beta-TiPt; WC (remark: doubtful: it includes the strain energy of another functional's geometry); relative energy vs. the Pmma polymorph: 157.8 meV per atom